Computed values

| formula | space group | functional | result |
|---|---|---|---|
| arsenopyrite AsFeS | - | PET-MAD-S 1.6 (machine-learned potential) | volume of the conventional unit cell 170.8 Å³; number of atoms in the cell 12 |
| Al3Ga2As5 | Imm2 | hybrid DFT (HSE06) | cell volume 458.9 Å³; number of formula units Z 2 |